First-principles data

DFT (r2SCAN) predicts that Hf2GaN (R3m) has a plasma frequency ωp of 4.40 eV, an RMS Fermi velocity of 6.12 ×10⁵ m/s, an electrical resistivity times electron MFP of 16.0 ×10⁻¹⁶ Ω m², a minimum plasma energy ħω_p of 3.28 eV, a largest principal plasma frequency of 4.86 eV and a ρ × λ (best axis) of 13.6 ×10⁻¹⁶ Ω m². DFT (r2SCAN) gives Hf4O (Pm-3m) (no spin) a volume of 18 Å³/atom. DFT (r2SCAN) gives MnZrGeN3 (P1) a D_calc of 6.00 g/cm^3, a ΔE vs. competing phases of 96 meV per atom, a crystal binding energy relative to isolated atoms of 5.38 eV per atom and a N(EF) of 0.14 per eV per atom. r2SCAN+U predicts that CuPdO2 (I4122) (temperature: 400) (remark: without scattering by spins) has a largest principal value of the r2SCAN+U BTE lattice thermal conductivity tensor at 400 K of 42.38 W m-1 K-1, an average κL at 400 K without isotope scattering (r2SCAN+U, phonon BTE) of 43.45 W m-1 K-1, a κph,a (400 K, r2SCAN+U BTE) of 42.38 W m-1 K-1, a b-axis lattice thermal conductivity κl at T = 400 K from Boltzmann transport theory at the r²SCAN+U level of 42.38 W m-1 K-1 and a c-axis lattice thermal conductivity at 400 K from the Boltzmann transport equation with r2SCAN+U of 40.28 W m-1 K-1. DFT (r2SCAN) gives S substituting for N in Mn6CN2 (P-31m) (1 in 6) a ΔE_sub of 1.2 eV. vdW-DF-cx gives Cu3CoTi4 (P4mm) a N(E) within ~0.4 eV of EF of 0.914 states/eV per atom. DFT (PBEsol) predicts that In2Sc6N (Fm-3m) (+1.5% (111) biaxial strain) has a N(E) within ~0.2 eV of EF of 0.903 states/eV per atom, a strain energy per atom of 4.963 meV per atom and a ⟨σ∥⟩ (tension positive) of 2.683 GPa. r2SCAN+rVV10 shifted to the HSE06 gap predicts that ordered SrTe0.5Se0.5 (P4/mmm) has a theoretical onset energy in excess of the band gap Eg of 0.67 eV, a direct absorption edge (α = 10 μm⁻¹) of 3.47 eV, a 589 nm absorption coefficient due to k-conserving transitions of 0.00 per μm and a limiting efficiency of a 0.5-micrometre-thick solar cell based on the direct absorption spectrum of 4.0 %. r2SCAN+rVV10 predicts that C22H27Cl2NPb (C2) has a N 2p electron count per atom (filled states) of 2.3, a band center ε_2p − E_VBM of occupied N states of -5.97 eV, a H 1s electron count per atom (filled states) of 0.7, a band center ε_1s − E_VBM of occupied H states of -5.08 eV, a Pb 6s electron count per atom (filled states) of 1.3 and a band center ε_6s − E_VBM of occupied Pb states of -7.09 eV. DFT (r2SCAN) predicts that InPt2Si2 (C2/m) has a partial DOS of Pt 5d states at EF per eV and Pt atom of 0.17, a partial DOS of In 5s states at EF per eV and In atom of 0.078, a partial DOS of In 5p states at EF per eV and In atom of 0.22 and a partial DOS of Si 3p states at EF per eV and Si atom of 0.15. DFT (r2SCAN) predicts that ZnAu2Pt (P4/mmm) has a density of states at the Fermi level of 0.17 per eV per atom. r2SCAN+rVV10 gives Rb2TeBr2Cl4 (I4/m) an effective mass of electrons in the (001) plane of 0.78 mₑ and an electron effective mass along the c axis of 0.45 mₑ. r2SCAN+U predicts that Ni4CaO8 (R-3m) has an energy above hull (E_hull) of 24 meV per atom and a D_calc of 4.32 g/cm^3. r2SCAN+rVV10 with HSE06 band edges predicts that Fe on Li's site in Li2Ba2SbAs (P-6m2) (site 1d at 1/3 2/3 0.5) has an E_ZPL (electron capture, initial charge +1) of 0.70 eV, a lattice relaxation energy for electron capture by the +1 charge state of 0.28 eV, an average phonon energy for electron capture in charge state +1 of 17 meV, a lower-bound Huang-Rhys factor for capture of an electron by the defect with charge +1 of 16.7, a classical NMP barrier (e⁻ capture, initial charge state +1) of 0.16 eV and an emission peak energy for radiative electron capture in charge state +1 of 0.43 eV. r2SCAN+rVV10 predicts that Sc2Te3 (scandium(III) telluride) (C2/m) (temp. 300 K) has a cubic anharmonicity of the forces at classical thermal amplitudes as a percentage of the harmonic term of 19, a percentage of the inverse lifetime of heat-carrying phonons due to four-phonon collisions of 5 and a coherences' conductivity κC as a percentage of total lattice thermal conductivity of 4. hybrid DFT (HSE06) predicts that α-silver aluminate (under uniaxial strain of +1.5% in the [11-20] direction) has a lattice parameter c of 18.30 angstrom, a D_calc of 6.217 g/cm^3, a nearest-neighbor distance averaged over all atoms of 1.959 angstrom, a shortest O nearest-neighbour distance of 1.912 angstrom, a d_max from O to its first coordination shell of 2.101 angstrom and a ⟨ε⊥⟩ of -0.266 %. Measurements on unstrained AgAlO2 (R-3m) find a = 2.89, c = 18.27 Å. r2SCAN with HSE06 band edges predicts that V_O in MoErO4Cl (C2/m) (4i site at (0.46, 0, 0.2)) (remark: further charges may be stable) has an emission linewidth at 300 K for hole capture by the +1 charge state of 0.72 eV. r2SCAN with HSE06 band edges predicts that La_Ba in BaCu2SnS4 (CBTS) (P3_121) (in the growth limit that most favours this defect) has an energy of defect formation with the Fermi level at the gap centre of 0.43 eV. DFT (r2SCAN) predicts that AlGa2ScO6 (C2/c) has an energy above hull (E_hull) of 36 meV per atom, a crystal binding energy relative to isolated atoms of 5.83 eV per atom and a D_calc of 4.75 g/cm^3. DFT (r2SCAN) gives Zn2GeO3 (C2/c) a D_calc of 5.04 g/cm^3, a ΔE vs. competing phases of 165 meV per atom and a crystal binding energy relative to isolated atoms of 3.96 eV per atom. DFT (r2SCAN) gives InAl3Sb4 (Pmm2) (+1.6% uniaxial strain along [100]) a volume of 31 Å³/atom. r2SCAN+rVV10 shifted to the HSE06 gap gives Ba3AsN (P6_3/mmc) a theoretical onset energy in excess of the band gap Eg of 0.23 eV, a direct absorption edge (α = 10 μm⁻¹) of 2.07 eV, a 589 nm absorption coefficient due to k-conserving transitions of 11 per μm and a limiting efficiency of a 0.5-micrometre-thick solar cell based on the direct absorption spectrum of 24.4 %. hybrid DFT (HSE06) predicts that monoclinic WO3 (P21/c) (+3% shear strain between [010] and [001]) has an electron effective mass m* of 0.42 mₑ. As measured, unstrained WO3 (P21/c) has an electron mass of 0.9 m_e (298 K, approximate value). hybrid DFT (HSE06) gives the (100) surface of LiSrN (P42/mmc) (ending in half a plane of Li2N over Sr2N, from the bulk band edges) a valence band maximum below the vacuum level of 3.1 eV.